First-principles data

Crystal & Space group & Theory & Volume [Å3/atom] \\
\hline
CaMg2Se3 & I4/mmm, #139 & r2SCAN+rVV10 & 22.3 \\